First-principles data

DFT-r2SCAN gives the (100) surface of LaYV2O8 in I-4m2 (ending in 2 O over LaYV2O4, from the bulk band edges) a surface ionization potential of 7.8 eV.

DFT-r2SCAN predicts that the (110) surface of Cs2MgGe4 in F-43m has a surface ionization potential of 3.9 eV.

DFT-HSE06 predicts that the (001) facet of monoclinic erbium oxide hydroxide (terminated by O over H, from the bulk band edges) (remark: 4f levels left out) has a surface ionization potential of 5.5 eV.

DFT-HSE06 gives the (10-14) facet of ordered Mg0.5Cd0.5O in R-3m, rhombohedral (terminated by O over MgCd, from the bulk band edges) a surface ionization potential of 5.7 eV.

r2SCAN+rVV10 gives the (001) surface of Bi3O2S3 in I4/mmm (ending in S over Bi, from the bulk band edges) a surface ionization potential of 4.7 eV.

DFT-PBEsol predicts that the (110) facet of Ag2O3 (disilver trioxide) in Fdd2, orthorhombic (thickness t = 12.1 Å) has a surface ionization potential of 6.2 eV.

DFT-r2SCAN gives the (110) facet of GeTcO4 in P2/c, monoclinic a surface ionization potential of 6.6 eV.

DFT-HSE06 predicts that the (001) surface of Li2O in P42/mnm (18.4 Å film) has a surface ionization potential of 5.8 eV.

DFT-r2SCAN predicts that the (001) surface of Sr2CuGaO3S in P4/nmm has a surface ionization potential of 2.8 eV.

DFT-r2SCAN predicts that the (110) facet of zirconium rhodium arsenide (ZrRhAs) in F-43m, cubic has a surface ionization potential of 3.9 eV.

DFT-r2SCAN predicts that the (11-20) facet of NaNd3GeS7 in P63, hexagonal (terminated by half a layer of Na2Ge2S2 over 2 S, from the bulk band edges) (remark: 4f levels left out) has a surface ionization potential of 5.4 eV.

DFT-HSE06 gives the (110) facet of BeCdSi2As4 in I-4, tetragonal (terminated by CdSiAs2 over As, from the bulk band edges) a surface ionization potential of 5.3 eV.